## rhombohedral YSc₃O₆ [R3, no. 146]
r²SCAN+rVV10 results
volume of the conventional unit cell (hexagonal axes, Z = 3): 366.0 Å³
volume per atom: 12.20 Å³

## rock-salt scandium bismuthide
SevenNet-0 (machine-learned potential) results
unit cell volume (8 atoms): 221.1 Å³